First-principles data

Calculations on spinel Ni2GeO4 with MS-B86bl (remark: other calculations of this phase find no net moment) yield a magnetic moment of 4.00 μB/formula unit.